Calculated properties

When rock-salt LuS (Fm-3m) is calculated with DFT (PBE), the unit cell volume (8 atoms) is 155.4 Å³ and the volume per atom is 19.42 Å³.
When trigonal LiSn(CN2)N (P3m1) is calculated with HSE06 hybrid DFT, the cell volume V is 77.10 Å³ and the number of atoms in the cell is 6.
When CdSc2S4 thiospinel is calculated with r²SCAN+rVV10, the volume of the unit cell is 1238 Å³ and the number of formula units Z is 8.
When tetragonal Sc2ZrNbN4 (P4/mmm) is calculated with r2SCAN meta-GGA, the unit-cell volume is 90.24 Å³ and the number of atoms in the cell is 8.